First-principles data

Crystal & Space group & Theory & Gain of the lowest order found, collinear or not, over the try's own [meV per magnetic atom] & Gain of a non-collinear order with the crystal held [meV per magnetic atom] & Angle between the nearest spins that lie on no one line [°] & Gain of a non-collinear order over the lowest collinear one [meV per magnetic atom] & Gain of a non-coplanar order over the lowest flat or collinear one [meV per magnetic atom] & Lead of the lowest order, collinear or not, over parallel spins [meV per magnetic atom] \\
\hline
FeRhO$_{3}$ & P6$_{3}$/mmc & r2SCAN+U & 17.7 & 22.7 & 120 & 17.7 & 0.0 & 281 \\